Calculated properties

At the r2SCAN+rVV10 level, Na₃AlSb₂ (Ibam, orthorhombic) shows a principal component of the electric field gradient at the aluminum site of -0.49 ×10²¹ V/m², an asymmetry parameter η of the Al EFG tensor of 0.99, an absolute value of eQV_zz/h at the aluminum nucleus of 1.72 MHz, a highest Al NQR frequency of 0.457 MHz, a principal component of the electric field gradient at the antimony site of -15.0 ×10²¹ V/m² and an asymmetry parameter η of the Sb EFG tensor of 0.05.